{"compound": "Ge6SSe3Te2", "space_group": "Cm", "method": "RPBE", "cell volume V [Å³]": 632.8, "number of atoms in the cell": 24, "volume per atom [Å³]": 26.37}
{"compound": "triclinic C14H4S12", "space_group": "P-1", "method": "r2SCAN+rVV10", "unit cell volume [Å³]": 451.2, "number of formula units Z": 1, "volume per atom [Å³]": 15.04}
{"compound": "cubic Sc3TlB", "space_group": "Pm-3m", "method": "DFT (r2SCAN)", "unit-cell volume [Å³]": 102.2, "number of formula units Z": 1}
{"compound": "Cs2VCl3F", "space_group": "Immm", "method": "r2SCAN+U+rVV10", "cell volume (Z = 2) [Å³]": 382.1, "volume per atom [Å³]": 27.29}
{"compound": "tetragonal Zr2NiPdSn2", "space_group": "P-4m2", "method": "PW91", "volume of the conventional unit cell (Z = 1) [Å³]": 123.8}
{"compound": "orthorhombic Th2TiIr3Al8", "space_group": "Cmcm", "method": "DFT (r2SCAN)", "unit cell volume [Å³]": 978.3, "number of atoms in the cell": 56}
{"compound": "hexagonal TaMo2N3", "space_group": "P-62m", "method": "MACE-MPA-0 (machine-learned potential)", "volume of the conventional unit cell (Z = 1) [Å³]": 61.80, "volume per atom [Å³]": 10.30}
{"compound": "tetragonal Ti4MoIr3", "space_group": "I4/mmm", "method": "PET-OMat-S (machine-learned potential)", "cell volume V [Å³]": 242.4, "number of atoms in the cell": 16, "volume per atom [Å³]": 15.15}
{"compound": "cubic Fr2NaNpCl6", "space_group": "Fm-3m", "method": "r2SCAN+rVV10", "cell volume V [Å³]": 1284, "number of atoms in the cell": 40, "volume per atom [Å³]": 32.11}
{"compound": "BiInBr6", "space_group": "R-3", "method": "r2SCAN+rVV10", "unit-cell volume (hexagonal axes) [Å³]": 744.5, "number of atoms in the cell": 24, "volume per atom [Å³]": 31.02}
{"compound": "fcc lead", "method": "PET-OMAD-S (machine-learned potential)", "conventional cell volume [Å³]": 120.2, "number of atoms in the cell": 4, "volume per atom [Å³]": 30.06}
{"compound": "K4Sr4BiV3O16", "space_group": "P1", "method": "r2SCAN+U", "volume of the unit cell (28 atoms) [Å³]": 448.6}
{"compound": "Zr4TiMoN6", "space_group": "P3m1", "method": "DFT-PBEsol", "unit cell volume [Å³]": 132.4, "number of formula units Z": 1}
{"compound": "tetragonal MgSn4S5", "space_group": "I4/m", "method": "hybrid DFT (HSE06)", "unit-cell volume (20 atoms) [Å³]": 476.1, "volume per atom [Å³]": 23.81}
{"compound": "rhombohedral MgGa2Te4", "space_group": "R-3m", "method": "vdW-DF3-opt2", "unit cell volume (hexagonal axes) [Å³]": 644.1, "number of atoms in the cell": 21}
{"compound": "Ti5Si3O", "space_group": "P63/mcm", "method": "DFT (r2SCAN)", "cell volume [Å³]": 243.4, "number of formula units Z": 2, "volume per atom [Å³]": 13.52}